r2SCAN meta-GGA predicts that Ba<sub>2</sub>Cu(PO<sub>4</sub>)<sub>2</sub> (C2/m) has a second-order elastic constant C<sub>44</sub> of 14.1 GPa, a second-order elastic constant C<sub>55</sub> of 27.3 GPa, a second-order elastic constant C<sub>66</sub> of 20.8 GPa, a second-order elastic constant C<sub>15</sub> of 1.3 GPa, a second-order elastic constant C<sub>25</sub> of 5.4 GPa and a second-order elastic constant C<sub>35</sub> of -4.6 GPa. r2SCAN meta-GGA gives SrRh<sub>2</sub>B<sub>2</sub> (Fddd) a second-order elastic constant C<sub>11</sub> of 190 GPa, a second-order elastic constant C<sub>12</sub> of 117 GPa, a second-order elastic constant C<sub>13</sub> of 133 GPa, a second-order elastic constant C<sub>22</sub> of 273 GPa, a second-order elastic constant C<sub>23</sub> of 91.2 GPa and a second-order elastic constant C<sub>33</sub> of 224 GPa. r2SCAN meta-GGA gives HfMoCr (Imma) a second-order elastic constant C<sub>44</sub> of 64.5 GPa, a second-order elastic constant C<sub>55</sub> of 59.4 GPa and a second-order elastic constant C<sub>66</sub> of 56.1 GPa. r²SCAN+rVV10 predicts that YTe (P6<sub>3</sub>/mmc) has a second-order elastic constant C<sub>11</sub> of 93.8 GPa, a second-order elastic constant C<sub>12</sub> of 48.0 GPa, a second-order elastic constant C<sub>13</sub> of 59.8 GPa, a second-order elastic constant C<sub>33</sub> of 99.8 GPa and a second-order elastic constant C<sub>44</sub> of 62.0 GPa. r2SCAN meta-GGA gives CaPtSi (P2<sub>1</sub>/c) a second-order elastic constant C<sub>11</sub> of 117 GPa, a second-order elastic constant C<sub>12</sub> of 22.0 GPa, a second-order elastic constant C<sub>13</sub> of 48.2 GPa, a second-order elastic constant C<sub>22</sub> of 90.0 GPa, a second-order elastic constant C<sub>23</sub> of 68.0 GPa and a second-order elastic constant C<sub>33</sub> of 136 GPa. r2SCAN meta-GGA gives V2O5 (Cc) a second-order elastic constant C<sub>46</sub> of -6.5 GPa. r2SCAN meta-GGA gives Sc<sub>4</sub>CoNi (C2/c) (remark: elastically unstable) a second-order elastic constant C<sub>44</sub> of 12.0 GPa, a second-order elastic constant C<sub>55</sub> of 27.7 GPa, a second-order elastic constant C<sub>66</sub> of -2.8 GPa, a second-order elastic constant C<sub>15</sub> of 7.1 GPa, a second-order elastic constant C<sub>25</sub> of 7.3 GPa and a second-order elastic constant C<sub>35</sub> of -6.0 GPa. r2SCAN meta-GGA gives ErNiBC (P4/nmm) a second-order elastic constant C<sub>11</sub> of 310 GPa, a second-order elastic constant C<sub>12</sub> of 111 GPa, a second-order elastic constant C<sub>13</sub> of 112 GPa, a second-order elastic constant C<sub>33</sub> of 301 GPa, a second-order elastic constant C<sub>44</sub> of 82.2 GPa and a second-order elastic constant C<sub>66</sub> of 148 GPa.